{"formula": "cubic PdNiIn2 intermetallic", "sg": "Fm-3m, No. 225", "xc": "PBEsol+DMFT", "electronic specific-heat coefficient γ [mJ/(mol K²)]": 4.332}
{"formula": "rhombohedral LaYAsTe", "sg": "R3m, No. 160", "xc": "r2SCAN+rVV10", "formation energy relative to the convex hull [meV per atom]": 13, "cohesive energy [eV/atom]": 5.37, "N(E_F) [per eV per atom]": 0.41, "unrenormalized Sommerfeld coefficient γ_0 [mJ/(mol K²)]": 3.88, "crystallographic density D_x [g cm⁻³]": 6.16, "formation energy with SOC [eV/atom]": -1.833}
{"formula": "Ru2CuAl3 intermetallic", "case": "(010)-cut slab, thickness ≈ 12 Å, indexed as {110} in the underlying cubic cell", "xc": "PBEsol+DMFT", "electronic specific-heat coefficient γ [mJ/(mol K²)]": 5.496}
{"formula": "orthorhombic PdAu5 intermetallic", "sg": "Cmmm, No. 65", "xc": "DFT-r2SCAN", "formation energy relative to the convex hull [meV per atom]": 0.0, "cohesive energy [eV/atom]": 3.60, "N(E_F) [per eV per atom]": 0.29, "unrenormalized Sommerfeld coefficient γ_0 [mJ/(mol K²)]": 4.08, "crystallographic density D_x [g cm⁻³]": 17.71, "formation energy with SOC [eV/atom]": -0.070}
{"formula": "tetragonal strontium calcium germanide (Sr4CaGe3)", "sg": "I4/mcm, No. 140", "xc": "DFT-r2SCAN", "formation energy relative to the convex hull [meV per atom]": 12, "cohesive energy [eV/atom]": 3.30, "N(E_F) [per eV per atom]": 0.10, "unrenormalized Sommerfeld coefficient γ_0 [mJ/(mol K²)]": 2.00, "crystallographic density D_x [g cm⁻³]": 3.96}
{"formula": "TbReCo", "sg": "Cmcm", "xc": "r2SCAN, quasi-harmonic to first order, at constant pressure, with the electrons' part, if any", "C_p(300 K) from r2SCAN [J/(mol K)]": 74.1}
{"formula": "Mn4GaC2As", "sg": "P-6m2", "xc": "DFT-r2SCAN", "formation energy relative to the convex hull [meV per atom]": 126, "cohesive energy [eV/atom]": 4.33, "N(E_F) [per eV per atom]": 0.15, "unrenormalized Sommerfeld coefficient γ_0 [mJ/(mol K²)]": 2.88, "crystallographic density D_x [g cm⁻³]": 7.08}
{"formula": "a-Sb–Se (35 at.% Sb and 65 at.% Se)", "xc": "r2SCAN+rVV10", "vibrational entropy at 300 K [k_B per atom]": 5.41, "zero-point vibrational energy [meV per atom]": 21.9}